Calculated properties

melt-quenched amorphous ZrSiO4, electrons trapped by the film itself; HSE (remark: this method missed its lab check; a learned potential made the glass; only 3 of 6 sites gave a value; often inside a band); standard deviation over sites of the vertical level above valence band (charge -1 to -2) 0.32 eV
amorphous TiO2, Lu on Ti's site; HSE (remark: this method missed its lab check; a learned potential made the glass); standard deviation over sites of the vertical level above valence band (charge 0 to -1) 0.35 eV
amorphous LaAlO3, Si on O's site; HSE (remark: this method missed its lab check; a learned potential made the glass; often inside a band); standard deviation over sites of the vertical level above valence band (charge 0 to -1) 0.10 eV
melt-quenched amorphous Al2SiO5, nitrogen substitutional on oxygen; HSE (remark: this method missed its lab check; a learned potential made the glass; HSE06 spreads holes too much in silica; only 2 of 6 sites gave a value); standard deviation over sites of the vertical level above valence band (charge +1 to 0) 0.15 eV